Calculated properties

* β-YbBO3: r2SCAN meta-GGA total magnetic moment per formula unit 1.0 μB
* Ga3CrTe6 (Cm, #8): r2SCAN+rVV10 total magnetic moment per formula unit 3.0 μB
* L10 CoNi (P4/mmm): TM total magnetic moment per formula unit 2.41 μB
* pyrochlore Yb2Mn2O7: r2SCAN+U total magnetic moment per formula unit 8.00 μB
* ScOI (Pmmn, #59): HSE06+D3 total magnetic moment per formula unit 0.00 μB
* Mn5RhPd2 (R-3m, #166): r2SCAN meta-GGA total magnetic moment per formula unit 13.61 μB
* BaZr2Bi2 (I4/mmm): r2SCAN+rVV10 total magnetic moment per formula unit 0.00 μB
* MgAl2O4 (P4122): r2SCAN meta-GGA total magnetic moment per formula unit 0.00 μB